Simulation summary

Crystal & Space group & Theory & Result \\
\hline
Y2In3Ga3P8 & P3m1 & GGA-PBEsol & hole effective mass (harmonic mean over directions) 0.278 m_0 \\
Zr2TaAl & Pmmm & r²SCAN & real part of the relative permittivity at 633 nm 2.2; imaginary part of the relative permittivity at 633 nm 25 \\